a film of rhombohedral NaHoS2 (10-14) on cubic RbF (100) was studied in r2SCAN+rVV10 with HSE06 band edges (remark: 4f levels left out), where its band offset VBM(NaHoS2) − VBM(RbF) equals 4.52 eV and its band offset CBM(NaHoS2) − CBM(RbF) equals -0.110 eV.
Within r²SCAN, Sr2Nb2O7 in C2/m is found to have an average volume of strontium atoms by Bader partitioning of 17.8 Å3, an average volume of niobium atoms by Bader partitioning of 11.2 Å3 and an average volume of oxygen atoms by Bader partitioning of 19.6 Å3.
Within r²SCAN, Zr6P2N in C2/m is found to have a Vzz(P) of -2.10 ×10²¹ V/m², an electric field gradient asymmetry η at the phosphorus nucleus of 0.87, a Vzz(N) of -1.30 ×10²¹ V/m², an electric field gradient asymmetry η at the nitrogen nucleus of 0.95, a modulus of the nitrogen nuclear quadrupole coupling e²Qq/h of 0.641 MHz and a highest-frequency N NQR line of 0.634 MHz.
Within LDA, LaInO3 in R-3c is found to have a highest phonon frequency at q = 0 for the cell used in the calculation of 652.2 cm⁻¹.